Q: What does r²SCAN give for NiIn2O4 (Fd-3m) (spins ferromagnetic)?
A: The net spin moment is 0.29 Bohr magnetons per atom.

Task: estimate the r²SCAN+U result for LaCu3Rh4O12 (Im-3, #204).
Answer: atomic volume 10.5 A^3/atom

Task: estimate the r²SCAN+SOC result for holes in LaBiO3 (R3c).
Answer: Seebeck coefficient S at T = 600 K and doping concentration 1e+18 cm⁻³ 830 μV K⁻¹, Seebeck coefficient S at T = 600 K and doping concentration 1e+19 cm⁻³ 631 μV K⁻¹, Seebeck coefficient S at T = 600 K and doping concentration 1e+20 cm⁻³ 433 μV K⁻¹ and Seebeck coefficient S at T = 600 K and doping concentration 1e+21 cm⁻³ 238 μV K⁻¹

Task: estimate the r²SCAN result for Ba3(BO3)As (P63/mmc, #194).
Answer: compression modulus 49 GPa

Task: estimate the r²SCAN result for LiY4S5 (I4/m, #87).
Answer: position of the reflectivity dip 450 nm and reflectance at the local minimum of the reflection spectrum 4 %

Task: estimate the rVV10 result for CSe (Pnma, #62) (at 0.5 GPa) (remark: without LO-TO splitting).
Answer: maximum zone-center phonon frequency (no LO-TO splitting) 989 1/cm

Task: estimate the r²SCAN result for Y3AgAl (Cmcm, #63).
Answer: mass per unit volume 5.11 g cm⁻³

Q: What does r²SCAN+rVV10 give for a (201) slab of Rb2TiO3 (rubidium metatitanate) (Cmcm, #63)?
A: The E_surf is 0.60 J/m².

Task: estimate the WC result for CaInLiS3 (C2/m, #12).
Answer: electron band mass 0.87 m_e

Task: estimate the r²SCAN result for Sc3NiPd2 (P-3m1).
Answer: position of the reflectivity dip 440 nm and reflectance at the local minimum of the reflection spectrum 28 %

Task: estimate the HSE06 result for Sr2CaO3 (P-3m1, #164).
Answer: electron band mass 0.52 m_e

Task: estimate the vdW-DF2 result for a neutral silver monovacancy in Ag2Cu3 (P42/m, #84) (30-atom cell, Ag-rich) (remark: doubtful: it includes the strain energy of another functional's geometry).
Answer: formation enthalpy -0.37 eV